DFT results

orthorhombic Ir₄CuAl₂Ga [Fmm2]
functional: PET-OMAD-S (machine-learned potential)
unit-cell volume (Z = 4): 424.3 Å³

monoclinic LiSc(CN₂)₂ [P2/m]
functional: PBEsol
unit-cell volume (Z = 1): 89.28 Å³

hexagonal ZrN [P6₃/mmc]
functional: LDA
unit-cell volume: 45.85 Å³
number of formula units Z: 2

trigonal RbHgAlF₆ [P312]
functional: PBEsol
unit-cell volume (9 atoms): 158.0 Å³
volume per atom: 17.56 Å³

rhombohedral LiBi(CO₃)₂ [R3̄]
functional: r2SCAN
unit-cell volume (hexagonal axes, Z = 3): 329.1 Å³

CuPt-ordered Ga₂AsSb [R3m]
functional: PET-OMat-S (machine-learned potential)
unit-cell volume (hexagonal axes, 12 atoms): 322.9 Å³

orthorhombic YAt₃ [Cmcm]
functional: r2SCAN+D3(BJ)
unit-cell volume: 640.9 Å³
number of atoms in the cell: 16
volume per atom: 40.05 Å³

MgPt2Si2 [C2/m]
functional: PBEsol
unit-cell volume (10 atoms): 163.5 Å³